compound; symmetry; system; theory; average frequency-normalised phonon broadening at 300 K from Boltzmann transport in r2SCAN+U with a modified mass for one element [%]; fraction of κ_L due to wave-like tunneling at 300 K from the r2SCAN+U Boltzmann transport equation with one element's atomic mass altered [%]; 4ph share of the total scattering rate of heat-carrying phonons at 300 K (r2SCAN+U phonon BTE, mass substitution on one element) [%]; phonon mean free path at 50% cumulative lattice thermal conductivity at 300 K (BTE, r2SCAN+U, one element's mass changed) [nm]
MgMo2O4; Fd-3m; temperature: 300, grain: 50, mass of: Mo, mass: 27.0; Boltzmann equation in r2SCAN+U, with Mo's mass set to 27; 0.45; 2.44; 11.5; 84.9